Simulation summary

formula  symmetry  theory  remark  bulk-to-shear modulus ratio  longitudinal sound velocity v$_{L}$ [km s⁻¹]  transverse elastic wave velocity v$_{t}$ [km s⁻¹]  mean sound velocity v$_{m}$ [km s⁻¹]  Θ$_{D}$ [K]  minimum phonon thermal conductivity [W m-1 K-1]
monoclinic TiS$_{3}$ (titanium trisulfide)  P2$_{1}$/m  r2SCAN+rVV10  -  1.61  5.02  2.92  3.24  364  0.86
KLiS  P63/mmc  r²SCAN  -  1.36  5.56  3.39  3.74  393  0.86
LaMnCoSi2  I-4m2  r²SCAN  metallic, and in good metals electrons carry most of the heat  1.24  5.84  3.64  4.01  463  1.1
tetragonal FeCo$_{3}$Al$_{2}$  P4/mmm  r²SCAN  metallic, and in good metals electrons carry most of the heat  1.53  7.15  4.23  4.68  619  1.7
CaAuZn  Pnma  r²SCAN  metallic, and in good metals electrons carry most of the heat  3.82  3.38  1.49  1.68  181  0.46
monoclinic Na$_{3}$TbMo$_{2}$O$_{6}$  C2/m  r2SCAN+U  -  1.74  5.58  3.18  3.54  455  1.2
Mg14VZn  P-6m2  r²SCAN  metallic, and in good metals electrons carry most of the heat  1.56  6.04  3.55  3.94  423  0.95
tetragonal Ag2HgSnTe4  I-42m  r2SCAN+rVV10  -  3.52  3.06  1.39  1.57  145  0.31
monoclinic Li4NiO6Ru  C2  r2SCAN+U  -  1.56  6.79  3.99  4.42  641  1.9
tetragonal MgFe$_{4}$Al$_{8}$  I4/mmm  r²SCAN  metallic, and in good metals electrons carry most of the heat  1.48  7.03  4.19  4.64  568  1.5
cubic AgAl$_{5}$S$_{8}$  F-43m  r²SCAN  -  2.51  6.62  3.38  3.78  426  1.1
tetragonal Ni$_{2}$Rh$_{5}$Pt  I4/mmm  r²SCAN  metallic, and in good metals electrons carry most of the heat  1.97  5.76  3.17  3.53  443  1.2
orthorhombic CuNiIrS$_{4}$  Imma  r²SCAN  metallic, and in good metals electrons carry most of the heat  2.36  5.35  2.78  3.12  366  0.94
trigonal CaVTeO$_{6}$  P-31c  r²SCAN  -  2.26  6.21  3.27  3.66  467  1.3
tetragonal MnFeS$_{2}$  P-4m2  r2SCAN+rVV10  -  1.47  3.79  2.27  2.51  280  0.65
monoclinic Mg$_{2}$Sn$_{9}$O$_{13}$  C2/m  r²SCAN  metallic, and in good metals electrons carry most of the heat  1.42  4.20  2.54  2.80  337  0.84
cubic Na$_{2}$Po (sodium polonide)  Fm-3m  r2SCAN+rVV10  -  1.77  2.84  1.61  1.79  165  0.32
monoclinic Ca$_{2}$ZnPtO$_{6}$  P2$_{1}$/c  r²SCAN  -  2.83  5.92  2.90  3.25  428  1.3
rhombohedral ZrAl$_{8}$C$_{7}$  R-3m  r²SCAN  -  1.36  10.1  6.15  6.79  892  2.4
cubic Zr$_{6}$Co$_{23}$  Fm-3m  r²SCAN  metallic, and in good metals electrons carry most of the heat  1.97  5.90  3.25  3.62  457  1.2
hexagonal CeAgGe  P6$_{3}$mc  r²SCAN  -  1.69  4.14  2.38  2.64  276  0.61
cubic Ba$_{2}$DyBiO$_{6}$  Fm-3m  r²SCAN  -  1.70  5.50  3.16  3.51  415  1.0
orthorhombic SrMgSi  Pnma  r²SCAN  -  1.28  5.53  3.43  3.78  383  0.80
orthorhombic Sr$_{2}$Bi$_{2}$O$_{7}$  Imma  r²SCAN  -  1.81  5.39  3.04  3.38  407  1.0
tetragonal LaRhPdGe$_{2}$  P4/nmm  r²SCAN  metallic, and in good metals electrons carry most of the heat  2.42  4.81  2.48  2.78  310  0.76
orthorhombic SrYAgTe$_{2}$Se  Cmcm  r2SCAN+rVV10  -  1.79  3.71  2.10  2.33  227  0.47
LaZn3Si2  C2/m  r²SCAN  metallic, and in good metals electrons carry most of the heat  2.91  4.41  2.14  2.41  271  0.69
tetragonal Cu$_{2}$TiSn  P4/mmm  r²SCAN  metallic, and in good metals electrons carry most of the heat  2.14  5.03  2.70  3.01  361  0.94
monoclinic B4CuHo2O10  P21/c  r²SCAN  -  1.74  7.52  4.29  4.77  683  2.1
NbAuZn4  P6/mmm  r²SCAN  metallic, and in good metals electrons carry most of the heat  2.62  4.39  2.21  2.48  298  0.80
CuZnCr4Te8  F-43m  r2SCAN+rVV10  metallic, and in good metals electrons carry most of the heat  2.70  3.83  1.91  2.14  217  0.49
orthorhombic GaCu2TbSr2O7  #46  r²SCAN  -  1.98  5.80  3.19  3.55  450  1.2